Simulation summary

When Cu2MnI4 in I-42m, #121 is calculated with HSE06, the cell volume V (14 atoms) is 470.0 Å³.
We ran r²SCAN+rVV10 on Zr3Pb2C2 in R-3m, #166 and found that its cell volume V (hexagonal axes) is 385.4 Å³ and its number of formula units Z is 3.
We ran r2SCAN on half-Heusler HoAuPb and found that its cell volume V (12 atoms) is 321.8 Å³.
We ran WC on ZnSc3Ru2 in P4/mmm, #123 and found that its cell volume V is 99.88 Å³ and its number of atoms in the cell is 6.